Calculated properties

ordered CuInSe$_{0.5}$S$_{1.5}$ (#5), S on the Se site, at the chemical potential limit most favorable to the defect / r²SCAN with HSE06 band edges / energy of formation for net charge 0 with the electron chemical potential at the VBM: -0.01 eV